MoAgIrRu (space group P3m1) by DFT-PBEsol -> bulk modulus 249 GPa
MoWTaC2 (space group R3m) by PET-OMat-S (machine-learned potential) -> shear modulus (Hill average) 119.5 GPa, Young's modulus (Hill average) 313.8 GPa, elastic constant C11 452.9 GPa, elastic constant C12 163.9 GPa, elastic constant C13 211.6 GPa, elastic constant C33 439.8 GPa
Be3Ir (space group Immm) by DFT-r2SCAN -> volume 9.6 Å³ per atom
Hf3MoN4 (space group P-6m2) by SevenNet-0 (machine-learned potential) -> lowest optical phonon at the zone centre (negative if imaginary) 60.78 cm⁻¹
V2AlO4 (space group I41/amd) by r2SCAN+U -> energy of formation -2.77 eV per atom
Zr2TaC2N (space group P-3m1) by SevenNet-l3i5 (machine-learned potential) -> elastic constant C44 147.8 GPa, Poisson's ratio (Hill average) 0.278, longitudinal speed of sound in a polycrystal 6.856 km/s, transverse speed of sound in a polycrystal 3.801 km/s, elastic Debye temperature 547.8 K
rock salt CdS by DFT-PBEsol -> energy of formation -0.54 eV per atom [expt.: CdS (P63mc): formation enthalpy = -144 kJ/mol, or -0.746 eV/atom (298 K)]
PbSrS2 (space group I41/amd) by an optimally tuned hybrid (PBE-based) -> tuned share of exact exchange at short range 24.6 %, spread of the Wannier function that it's tuned on 4.85 Å²